Calculated properties

## Nb2CN (space group Imm2)
DFT-PBE results
cell volume V: 89.83 Å³
number of atoms in the cell: 8
volume per atom: 11.23 Å³

## BeZn3Te4 (space group P3m1)
DFT-PBEsol results
cell volume V: 211.9 Å³
number of atoms in the cell: 8

## TiNi (space group Cmcm)
EAM (force field) results
remark: doubtful: it relaxed to a cell whose proportions differ from the given one's by over 8%
cell volume V (16 atoms): 228.3 Å³

## In5P3As2 (space group C2)
DFT-HSE06 results
cell volume V: 535.3 Å³
number of formula units Z: 2